Calculated properties

HSE06 hybrid DFT run on glassy La₄₀O₆₀, C replacing O (C_{O}) (remark: this method failed its lab check; a learned potential made the glass; often metastable) finished: standard deviation of the (0/-1) trap level above EV among sites = 0.40 eV